HSE06 predicts that Be4S3O in P-43m has a volume of the conventional unit cell of 96.99 Å³ and a number of atoms in the cell of 8.
HSE06 predicts that PON in Ima2 has a unit-cell volume (Z = 4) of 161.4 Å³ and a volume per atom of 13.45 Å³.